Computed values

WC predicts that KNaMnH6 in No. 216 (remark: doubtful) has a hole effective mass (harmonic mean over directions) of 1.877 m_e.

TASK predicts that PbHgS2 in No. 164 has a hole effective mass (harmonic mean over directions) of 0.569 m_e.

DFT-PBEsol predicts that SnAsS3 in No. 148 has a hole effective mass (harmonic mean over directions) of 0.678 m_e.

DFT-r2SCAN predicts that RbAgF2 in No. 166 has a hole effective mass (harmonic mean over directions) of 4.225 m_e.

DFT-r2SCAN gives AlGeP in No. 156 a hole effective mass (harmonic mean over directions) of 0.181 m_e and a median optical transition energy of 4.579 eV.

DFT-PBEsol predicts that MgCdZn2Te4 in No. 156 has a hole effective mass (harmonic mean over directions) of 0.249 m_e.

DFT-HSE06 gives Mg4ZnCd3S8 in No. 1 a hole effective mass (harmonic mean over directions) of 0.586 m_e and an enthalpy of mixing ΔH_mix from the Cm end members MgCdS2 and MgZnS2 of 2.053 meV atom⁻¹.

r2SCAN+D3(BJ) gives Ge3Cl8 in F-43c (at 2 GPa) a hole effective mass (harmonic mean over directions) of 4.092 m_e.

DFT-r2SCAN gives Ba2MgSeO6 in No. 225 (remark: doubtful) a hole effective mass (harmonic mean over directions) of 1.414 m_e.

DFT-r2SCAN gives K5RbOTe2 in No. 107 (remark: doubtful) a hole effective mass (harmonic mean over directions) of 0.787 m_e.

DFT-PBEsol gives Rb2PbCl4 in No. 12 (remark: doubtful) a hole effective mass (harmonic mean over directions) of 1.898 m_e.

r2SCAN+D3(BJ)-ATM predicts that Na2ThCl6 in No. 162 has a hole effective mass (harmonic mean over directions) of 1.768 m_e and a highest Γ-point phonon frequency of the simulation cell of 291.1 1/cm.

DFT-r2SCAN predicts that C4H5N3O5 in No. 2 (external pressure of 3 GPa) has a hole effective mass (harmonic mean over directions) of 2.831 m_e.

rev-vdW-DF2 predicts that Sb2ScBiSe3Te3 in No. 6 (remark: doubtful) has a hole effective mass (harmonic mean over directions) of 0.505 m_e.

mBJ predicts that Al2TeSe4 in No. 87 has a hole effective mass (harmonic mean over directions) of 1.111 m_e.

DFT (LDA) predicts that NaNbO3 in No. 99 (strained +1.8% in shear between [001] and [110]) (remark: doubtful) has a hole effective mass (harmonic mean over directions) of 1.565 m_e.

AK13 predicts that Cd5S2Se2Te in R3m has a hole effective mass (harmonic mean over directions) of 0.494 m_e.

DFT-r2SCAN gives KYbBr3 in Pm-3m (-0.75% biaxial strain in the (111) plane) (remark: doubtful) a hole effective mass (harmonic mean over directions) of 1.345 m_e.

rVV10 predicts that monoclinic tetrathiafulvalene (C6H4S4) has a hole effective mass (harmonic mean over directions) of 2.032 m_e.

SCAN+rVV10 gives CaNiF6 in No. 148 (remark: doubtful) a hole effective mass (harmonic mean over directions) of 4.118 m_e.

TASK gives ZnSnO3 in No. 38 (remark: doubtful) a hole effective mass (harmonic mean over directions) of 1.580 m_e.

DFT-PBEsol predicts that Cs2Al2Sb2S in No. 12 has a hole effective mass (harmonic mean over directions) of 0.398 m_e, a modulus of rigidity (Hill average) of 14.96 GPa, a Young's modulus (Voigt–Reuss–Hill average) of 36.86 GPa, a Voigt-Reuss-Hill Poisson ratio ν_VRH of 0.232 and a longitudinal wave velocity of the polycrystalline aggregate of 3.164 km s⁻¹.

DFT (LDA) gives Bi4Sb2Se3 in No. 164 a hole effective mass (harmonic mean over directions) of 0.141 m_e.

GLLB-SC gives chalcopyrite AgAlS2 in I-42d (+1.5% shear strain between [110] and [001]) a hole effective mass (harmonic mean over directions) of 0.999 m_e.

DFT-r2SCAN predicts that RbPbI3 in R-3c has a hole effective mass (harmonic mean over directions) of 0.264 m_e.

DFT (LDA) predicts that C2H4N2Se2 in No. 14 (same cell size and shape as C2H4N2S2) (remark: doubtful) has a hole effective mass (harmonic mean over directions) of 1.989 m_e.

DFT-r2SCAN predicts that KMgVO4 in No. 63 has a hole effective mass (harmonic mean over directions) of 2.100 m_e.

rVV10 predicts that ZrTeHI in No. 160 has a hole effective mass (harmonic mean over directions) of 0.654 m_e, a modulus of rigidity (Hill average) of 21.72 GPa, a Young's modulus (Voigt–Reuss–Hill average) of 54.69 GPa, a second-order elastic constant C11 of 112.5 GPa and a second-order elastic constant C12 of 31.86 GPa.

mBJ predicts that Na8Se3S in Pm-3m (remark: doubtful) has a hole effective mass (harmonic mean over directions) of 1.536 m_e.

rVV10 gives C8O4S2 in Pnnm a hole effective mass (harmonic mean over directions) of 1.278 m_e, a modulus of rigidity (Hill average) of 8.73 GPa, a Young's modulus (Voigt–Reuss–Hill average) of 22.01 GPa and a Voigt-Reuss-Hill Poisson ratio ν_VRH of 0.261.

LAK predicts that HfAuIn in No. 216 has a hole effective mass (harmonic mean over directions) of 0.522 m_e.

DFT-PBEsol gives BaCaSeS in No. 1 a hole effective mass (harmonic mean over directions) of 0.478 m_e, a modulus of rigidity (Hill average) of 28.46 GPa, a Young's modulus (Voigt–Reuss–Hill average) of 71.41 GPa, a highest Γ-point phonon frequency of the simulation cell of 221.1 1/cm, an enthalpy of mixing ΔH_mix from the R-3m end members BaCaS2 and BaCaSe2 of 6.854 meV atom⁻¹ and a Voigt-Reuss-Hill Poisson ratio ν_VRH of 0.254.